Calculated properties

Ba3Mg4Zn4 [I-42m, no. 121], neutral point defect Mg_Zn, periodic cell with 33 atoms | r2SCAN+SOC | density of electronic states g(E) within roughly 0.4 eV on either side of the Fermi level: 0.752 states/eV per atom
Zr27O49 [P3m1, no. 156], biaxially strained by +1.6% in the (11-20) plane, cell otherwise fixed | optPBE-vdW (remark: doubtful: the cells may differ in a second way, such as a distortion that only some of them made, so their differences needn't come from the stated change) | density of electronic states g(E) within roughly 0.4 eV on either side of the Fermi level: 0.173 states/eV per atom
Mg6Ga5Al [Immm, no. 71], neutral point defect v_Mg (next to 2 Al, 6 Ga and 4 Mg), periodic cell with 36 atoms | PBEsol | density of electronic states g(E) within roughly 0.4 eV on either side of the Fermi level: 0.368 states/eV per atom
YB6 (yttrium hexaboride) [Pm-3m, no. 221] | r2SCAN+rVV10 | density of electronic states g(E) within roughly 0.4 eV on either side of the Fermi level: 0.117 states/eV per atom
ZrSnPt3Se10 [P3m1, no. 156], point defect Bi_Se (site 7 of 10), substituted fraction x = 1/30 | r2SCAN+rVV10 | density of electronic states g(E) within roughly 0.4 eV on either side of the Fermi level: 0.182 states/eV per atom
Ga3B5N5As3 [P3m1, no. 156], in the Al3B5N5As3 lattice | OFR2 | density of electronic states g(E) within roughly 0.4 eV on either side of the Fermi level: 0.292 states/eV per atom
Mg2Al3B10 [P6/mmm] | PBEsol | density of electronic states g(E) within roughly 0.4 eV on either side of the Fermi level: 0.103 states/eV per atom
HfSeTe [P1, no. 1] | r2SCAN+D3(BJ) | density of electronic states g(E) within roughly 0.4 eV on either side of the Fermi level: 0.137 states/eV per atom